DFT results

Crystal  Symmetry  Case  measured  Functional  Remark  Result
zinc-blende gallium arsenide  -  sheared by +2.25% between the [110] and [001] axes  unstrained GaAs (zincblende, F-43m): hole mass = 0.45 m_e  mBJ+SOC  -  mh* (harmonic average over directions) 0.173 m_e
rutile-type silica  -  -  -  PBEsol  -  mh* (harmonic average over directions) 1.228 m_e
wurtzite aluminum nitride  -  -2.25% biaxial strain parallel to (0001)  -  r2SCAN  -  mh* (harmonic average over directions) 0.869 m_e
Al1 Ga1 N2  #156  -1.2% biaxial strain parallel to (0001)  -  optB88-vdW  -  mh* (harmonic average over directions) 0.579 m_e; strain energy 3.854 meV atom⁻¹; average in-plane stress (tensile positive) -5.328 GPa
3R-InCuO2  -  -  -  r2SCAN+D3(BJ)  doubtful  mh* (harmonic average over directions) 3.180 m_e
S1 Se1 W1  #187  -  -  LDA  -  mh* (harmonic average over directions) 0.729 m_e
Li3 P1 S1 Se3  #8  -  -  PBE+D3(BJ)  -  mh* (harmonic average over directions) 0.928 m_e; enthalpy of mixing ΔH_mix from the I-42m end members Li3PS4 and Li3PSe4 0.721 meV atom⁻¹
spinel magnesium gallate  #227  -  -  PBE  -  mh* (harmonic average over directions) 1.458 m_e